DFT results

With r2SCAN+U shifted to the HSE06 gap, we obtain for AcMnO4 (I41/amd) a refractive index at 589 nm (E ⊥ c) of 2.03 and a refractive index at 589 nm for light polarized along c of 2.24.
With PBEsol+SOC, we obtain for a sheet of GeSeTe (-1% biaxial strain in its plane) a density of states N(E) averaged over approximately EF ± 0.2 eV of 0.691 states/eV per atom.
With r2SCAN+rVV10, we obtain for V3S (100)/AlSb (110) (remark: this method failed a lab check: work of separation) an interfacial work of separation of 1.82 J m-2.
With r²SCAN, we obtain for the (112) face of TaNiGe (Pnma, orthorhombic) (nonmagnetic calculation) a work function Φ of 4.76 eV.